[r²SCAN+rVV10] FeP4 (C2221): magnetic moment = 0.00 μB/formula unit
[GGA-PBEsol] Ca₃Ga₃N₅ (P1̄, #2): total spin moment per formula unit = 0.00 μB
[GGA-PBEsol] CoCu₃Al (I4mm, #107) (remark: another spin order may be lower): M_tot per f.u. = 1.62 Bohr magnetons
[BEEF-vdW] inverse Heusler Mn2RuSn (F-43m) (remark: other calculations of this phase find no net moment): magnetic moment = 7.32 μB per formula unit
[r²SCAN+rVV10] CeTeSe (Immm, #71): net moment per formula unit = 0.8 μB
[GGA-PBEsol] Ca₂CrSbO₆ (C2/m, #12) (remark: another spin order may be lower): net moment = 3.0 μB/formula unit
[GGA-PBEsol] LiMg₂Co₃O₈ (R3m, #160) (remark: another spin order may be lower): total spin moment per formula unit = 2.00 μB
[r²SCAN] In₈Al (I4/mmm, #139): total magnetic moment = 0.00 μB/formula unit
[r²SCAN+U] BaCoPuO₅ (C2/c, #15): total magnetic moment = 5.00 μB per formula unit
[r²SCAN+rVV10] Ba₂SiS₃F₂ (Pnma, #62): total magnetic moment per formula unit = 0.00 μB
[r²SCAN+rVV10] Sr₂CoO₂Br₂ (I4/mmm, #139): magnetic moment = 0.00 μB/formula unit
[r²SCAN+rVV10] Hg₈Cd₃IrTe₈S₄ (Cm, #8): total magnetic moment = 0.00 μB per formula unit
[r²SCAN] YHfSbO₆ (P312, #149): magnetic moment per formula unit = 0.00 μB
[PBEsol+SOC] MnCr2CuN (P4/mmm) (remark: doubtful; another spin order may be lower): magnetic moment = 0.88 μB/formula unit
[GGA-PBE] CuPdAsS₂ (Cmc2₁, #36): net moment per formula unit = 0.00 μB
[r²SCAN] CoNi5Si3 (Pnma): net moment = 0.00 μB/formula unit
[r²SCAN+U] NiV₂Te₂O₁₀ (P1̄, #2): M_tot per f.u. = 0.00 Bohr magnetons
[GGA-PBE] B2 ZrRh: total spin moment = 0.00 μB/formula unit
[r²SCAN+rVV10] K₂LaCeS₄ (P2/m, #10): magnetic moment = 1.00 μB/formula unit
[r²SCAN] LiBeP (P63mc): total magnetic moment per formula unit = 0.00 μB
[r²SCAN] SrCu₉Ge₄ (I4/mcm, #140): total spin moment per formula unit = 0.00 μB
[GGA-PBEsol] Li₃SnTe (P4/nmm, #129): magnetic moment per formula unit = 0.00 μB
[r²SCAN] ThPb (Pnma, #62): total magnetic moment = 0.00 μB/formula unit
[GGA-PBE] CsH₄IF₄ (I4̄m2, #119): net magnetic moment = 0.00 μB/formula unit